Ca3MoN4 (space group Pmn21), at 300 K
functional: r²SCAN
force from third-order IFCs as % of that from second-order IFCs at classical thermal displacements: 14
percentage contribution of four-phonon processes to the scattering of heat-carrying phonons: 4
Wigner coherence term as a percentage of total κ_L: 3

ilmenite-type magnesium metagermanate, at 600 K
functional: r²SCAN
median heat-carrier MFP: 24 nm
median group velocity of heat-carrying phonons: 4.3 km s⁻¹
median τ_ph (heat carriers): 4.8 ps

BiErTe3 (space group R3m, No. 160)
functional: r2SCANh
ρ: 7.20 g/cm^3
energy above the convex hull of competing phases: 27 meV per atom

BaTi4O9 (space group Pmmn), Ti 2p3/2 core level
functional: HSE
core-electron binding energy (CEBE) measured from the VB top: 455.02 eV

GaPrPt (space group Pnma, No. 62)
functional: r²SCAN
average Bader volume of Pr: 19.9 Å^3
average Bader volume of Pt: 26.6 Å^3
average Bader volume of Ga: 16.7 Å^3

Sr5Zn2Ga (space group I4/mcm)
functional: r²SCAN
d ln M/d ln V: 1.01
bulk modulus (K): 23.8 GPa

B2CaHfO6 (space group R-3c, No. 167)
functional: HSE06+BSE
E_b^exc of the direct-exciton ground state: 1.125 eV
excitation energy of the lowest-lying bright excitonic state: 5.880 eV
index of refraction n at a wavelength of 589 nm accounting for electron-hole attraction: 1.830

Ba2TeSe3 (space group Immm)
functional: r2SCAN with spin–orbit coupling
remark: The undoped crystal's own electrons and holes change the coefficient by 10 μV/K or more up to 10²¹ per cm³ at 300 K, up to 10²¹ at 600 K and up to 10²¹ at 900 K, and the second set's often at heavier doping and lower temperature too. Those values, of which some even have their sign reversed, hang on the overlap, and on giving electrons and holes the same relaxation time. r2SCAN can close a real gap. HSE06 gives these bands no gap
undoped electrical conductivity over relaxation time at 300 K: 260 ×10¹⁸ per Ω m s
undoped electrical conductivity over relaxation time at 600 K: 270 ×10¹⁸ per Ω m s
undoped electrical conductivity over relaxation time at 900 K: 260 ×10¹⁸ per Ω m s

AsO5Sb (space group P212121, No. 19), (010) surface, O termination above OAs, a half layer of O, O, Sb, O and O, from the bulk band edges
functional: HSE
E_vac − E_CBM: 8.84 eV

Cs3HoF6 (space group C2/m)
functional: r²SCAN
electron band mass: 0.50 m0

FO4RhS (space group P-1, No. 2), at 300 K
functional: r²SCAN
median heat-carrier MFP: 59 nm
median group velocity of heat-carrying phonons: 3.3 km s⁻¹
median τ_ph (heat carriers): 15 ps

Ag3Br6I2Th (space group C2/m, No. 12)
functional: r2SCAN+rVV10
EFG tensor eigenvalue V_zz for Th: 9.39 ×10²¹ V/m²
EFG asymmetry (Th): 0.26
magnitude of the Th quadrupole coupling constant: 706 MHz
highest nuclear quadrupole resonance frequency of thorium: 209 MHz
EFG tensor eigenvalue V_zz for I: -47.3 ×10²¹ V/m²
EFG asymmetry (I): 0.57

Na2HfTeO6 (space group R-3)
functional: r²SCAN
electron band mass: 0.54 m0

InS3Sc (space group Cmc21, No. 36), electron transport
functional: r2SCAN with spin–orbit coupling
S (300 K, doping 1e+18 cm⁻³): -637 μV K⁻¹
S (300 K, doping 1e+19 cm⁻³): -440 μV K⁻¹
S (300 K, doping 1e+20 cm⁻³): -255 μV K⁻¹
S (300 K, doping 1e+21 cm⁻³): -93 μV K⁻¹

SrIrPdGaSn (space group P4/nmm)
functional: r²SCAN
heat of formation: -0.64 eV per atom

Bi2CaS4 (space group Pnma, No. 62), at 300 K
functional: r2SCAN+rVV10
cutoff frequency for 50% of the phonon heat transport: 35 cm⁻¹
cutoff frequency for 90% of the phonon heat transport: 103 cm⁻¹